Simulation summary

1. MgPb2Sn2Te5 (Imm2): r²SCAN lowest optical phonon at the zone centre (negative if imaginary) -48.71 cm⁻¹
2. TaVMoFe (F-43m): r²SCAN absorption of a small sphere in water (400 to 700 nm) 9.7 μm²/μm³, absorption of a small sphere in water (700 to 1350 nm) 3.5 μm²/μm³
3. y-Y2Si2O7, (011) surface plane, top layer O, then O: r²SCAN outer atoms move out from slab middle (O) -0.12 Å
4. AgAuIn2O4 (P-6m2), 600 K: r²SCAN frequency below which heat is carried (50%) 50 cm-1, frequency below which heat is carried (90%) 172 cm-1
5. LaCrN3 (C2/c): r²SCAN energy above hull 156 meV/atom, cohesive energy 5.32 eV/atom, density 5.21 g/cm³
6. CaNiAs (P6_3/mmc): r²SCAN interband ε2 (0.5 eV) 5.3, interband ε2 (0.75 eV) 29, interband ε2 (1 eV) 7.7, interband ε2 (1.25 eV) 11, interband ε2 (1.5 eV) 15, interband ε2 (2 eV) 4.6
7. In2WO6 (P2_12_12_1): r²SCAN gap slope with pressure 17.9 meV/GPa, calculated gap slope with log volume -2.95 eV, calculated least direct gap slope with log volume -2.95 eV, hydrostatic bulk modulus 165 GPa
8. In2Se3 (Imm2), Sn on In's site, in the growth that favours it most: r²SCAN+rVV10 with HSE06 band edges (remark: further charges may be stable) formation energy with Fermi level at valence band top (charge +1) -0.09 eV, formation energy with Fermi level at valence band top (charge -1) 2.13 eV
9. Y2O3 (Ia-3), S migration by the vacancy mechanism, bixbyite, on O's site, paired with a vacancy of O, charge 0: HSE (remark: At the highest saddle the closed shell isn't the lowest electronic state) migration barrier (in all three dimensions) 2.52 eV, top of the highest hop in which the guest moves 2.25 eV
10. SrLaAu3 (Cmcm): r²SCAN wavelength (dip in reflectance) 550 nm, reflectance (dip in reflectance) 44 %
11. C12H17NO4 (C2/c): r²SCAN+rVV10 mean electron effective mass 9.30 m_e
12. monoclinic HfO2 (P21/c), Ba on Hf's site next to S on O's site: HSE (remark: the host may rearrange around Ba_Hf(0)) binding energy (positive if they attract) (Ba_Hf(0) + S_O(+2) → Ba_Hf–S_O(+2)) 3.60 eV
13. theta-Al2O3, nitrogen incorporated on the oxygen sublattice: HSE (remark: shallow levels aren't counted) highest stable charge 3 e, lowest stable charge -1 e
14. Pb5GeSe6 (C2/m): HSE calculated band gap 0.70 eV
15. Hf2TiS4Se2 (Cm): SevenNet-0+D3(BJ) (machine-learned potential) lowest optical phonon at the zone centre (negative if imaginary) 55.93 cm⁻¹
16. Mg3Ag7In2 (I4/mmm): r²SCAN states at the Fermi level 0.25 per eV per atom
17. orthorhombic NH4MnF3: r²SCAN+U volume 8.4 Å³/atom
18. AlN (11-20) on top of BeSe (110): r²SCAN+rVV10 work of separation 0.889 J/m², shortest distance across 1.60 Å, interface dipole -1.60 eV
19. cubic In2O3, germanium-zinc pair (Ge_In–Zn_In): r²SCAN transition level above valence band (+1/0) 0.19 eV
20. HfIr3 (111) on top of Sc2O2S (0001): r²SCAN+rVV10 shortest distance across 2.12 Å, interface dipole 1.17 eV
21. CuP2O6 (C2/c), (110) surface: r²SCAN+U+rVV10 surface energy 0.63 J/m2
22. C8H7KO2Se (P2_1/c): r²SCAN+rVV10 bulk modulus 14 GPa
23. melt-quenched amorphous W-Ir-Fe (25 at.% Ir and 17 at.% Fe, balance W): r²SCAN (remark: a learned potential made the glass; some cells are partly ordered; this method failed its lab check) vibrational thermal conductivity at 300 K 0.57 W/(m K)
24. Na3AlBi2 (Ibam): r²SCAN+rVV10 shifted to the HSE06 gap calculated onset above band gap 0.23 eV, onset of direct absorption at 10 per μm 1.55 eV, direct absorption at 589 nm 37 per μm, efficiency of an ideal solar cell 0.5 μm thick by direct absorption 20.1 %